Simulation summary

RhMnNi2Se8 (C2/m) by HSE06 (remark: not the ground state) => net moment per formula unit 2.78 μB